First-principles data

fct FePt, dilute limit of Ag doping
functional: DFT-r2SCAN
remark: it replaces Fe; with a chemical potential of -0.43 eV for the replaced atom
solution enthalpy referenced to the pure solute element: 0.59 eV

HfMn₆Sn₆ (No. 191), dilute limit of Al doping
functional: DFT-r2SCAN
remark: it replaces Sn; with a chemical potential of 0.0 eV for the replaced atom
solution enthalpy referenced to the pure solute element: -0.35 eV